Simulation summary

formula & space group & system & functional & result \\
\hline
Fe$_{3}$Al$_{2}$Si$_{4}$ & Cmcm & at 600 K & r2SCAN meta-GGA & cubic-to-harmonic force ratio in percent at classical thermal displacements 19; percentage of the inverse lifetime of heat-carrying phonons due to four-phonon collisions 8; percentage of lattice thermal conductivity from wave-like tunnelling 15 \\
PtI$_{2}$Cl$_{2}$ & Cmmm & - & r²SCAN+rVV10 & C$_{11}$ 48.9 GPa; C$_{12}$ 13.1 GPa; C$_{13}$ 10.6 GPa; C$_{22}$ 32.2 GPa; C$_{23}$ 25.3 GPa; C$_{33}$ 84.9 GPa \\
Hf(P$_{2}$S$_{6}$)$_{2}$ & I4$_{1}$/a & - & r2SCAN meta-GGA & mean Hf Bader volume 12.5 Å^3; mean P Bader volume 10.6 Å^3; mean S Bader volume 28.4 Å^3 \\
RbMgUCl$_{6}$ & P$\bar{3}$1c & - & r²SCAN+U & computed electronic band gap 2.56 eV \\